Computed values

Na8N6O20 (No. 148) was studied in r²SCAN+rVV10, where its D_calc equals 2.13 g/cm^3, its formation energy with respect to competing phases equals 147 meV atom⁻¹ and its cohesive energy equals 3.70 eV per atom. Mg4Te3S (No. 31) was studied in r²SCAN+rVV10, where its gravimetric heat capacity at constant volume (298 K) equals 0.360 J g⁻¹ K⁻¹. TaScMg2N4 (No. 10) was studied in hybrid DFT (HSE06), where its optical permittivity ε_opt equals 7.23, its refractive index equals 2.69, its linear birefringence equals 0.420, its below-bandgap Fresnel reflectance equals 0.210 and its electronic part of the polarisability (α_el) equals 13.8 Å³ per formula unit. Hg4MgS4Te (No. 119) was studied in MACE-MPA-0 (machine-learned potential) (remark: without LO-TO splitting), where its highest-frequency Γ mode without LO–TO splitting equals 294 1/cm. Within PET-OMAD-S (machine-learned potential), In3P2As (P3m1) is found to have an average volume per atom of 26.3 A^3/atom. Within DFT (r2SCAN), Cu2BeI4 (No. 121) is found to have an average volume per atom of 29.7 A^3/atom. Bi2RbNaSe4 (No. 5) (on the lattice of NaRbBi2S4) was studied in DFT-PBEsol (remark: doubtful), where its mean electronic dielectric constant ε_∞ equals 12.17 and its n_avg (long-wavelength limit, mean over directions) equals 3.489. Within PET-MAD-S 1.6 (machine-learned potential), AgZrHf2 (No. 123) is found to have an average volume per atom of 21.2 A^3/atom.